Computed values

WSi4As2P4 (P-6m2) by rev-vdW-DF2 -> volume 20.2 Å³ per atom
NaSn2MoF8 (P-1) by r2SCAN+U -> absolute local spin moment on Mo including SOC 1.74 Bohr magnetons, total spin moment M_spin with spin–orbit coupling (SOC) 3.00 μB per formula unit
Hf2Sc4CuAu (Pmmm) by DFT (r2SCAN) -> density of states within about 0.2 eV of the Fermi energy 1.006 states/eV per atom
Mo(110) on ZnO(11−20) (wurtzite structure) by r2SCAN+rVV10 with HSE06 band edges -> Schottky barrier to the conduction band -0.451 eV
Tb7CoI12 (R-3) by r2SCAN+rVV10 shifted to the HSE06 gap -> refractive index n (λ → ∞) 2.72, high-frequency dielectric constant ε_∞ 7.41, index of refraction n for 589 nm light 2.15, static electronic birefringence 0.216, refractive-index anisotropy at 589 nm 0.451, E_onset (direct absorption, α = 1/μm) 0.70 eV
Bi2TeS2 (R3m), p-type conduction by HSE06 + SOC -> thermopower at 600 K for a doping level of 1e+19 cm⁻³ 370 μV/K, thermopower at 600 K for a doping level of 1e+20 cm⁻³ 227 μV/K, thermopower at 600 K for a doping level of 1e+21 cm⁻³ 98 μV/K
Pt2V3Nb3(10-10) surface (R32), slab thickness = 8.1 Å by DFT (PBEsol) -> WF 4.20 eV
AlZn2AgS4 (I-42m) by DFT (r2SCAN) -> crystallographic density D_x 4.02 g/cm^3, signed distance to the hull of all other phases (positive above) 13 meV/atom, cohesion energy 3.58 eV atom⁻¹
SnHfMg2N4 (P2/m) by DFT (r2SCAN) -> energy separation between the two highest valence bands 0.01 eV
La4Bi2O9 (P1), La vacancy, site 1a at 0.05 0.68 0.36 by r2SCAN with HSE06 band edges (remark: further charges may be stable) -> number of singly occupied orbitals in the 0 charge state 1, number of singly occupied orbitals in the -1 charge state 0.00, number of singly occupied orbitals in the -3 charge state 0.00
Mg13In3 (Amm2) by DFT (r2SCAN) -> average Bader charge of In -1.89 e
Pb3SBr4 (P21/m) by r2SCAN+rVV10 -> volume 31.1 Å³ per atom